Calculations on Mg₅PrY₂ (I4/mmm) with DFT-PBEsol yield a length of lattice vector a of 5.267 angstrom, a lattice parameter c of 14.82 angstrom, a ρ of 3.557 g/cc, a mean NN distance of 3.178 angstrom, a distance from praseodymium to the closest atom in its first coordination shell of 3.190 angstrom and a longest center-to-vertex distance in the Pr coordination polyhedron of 3.190 angstrom.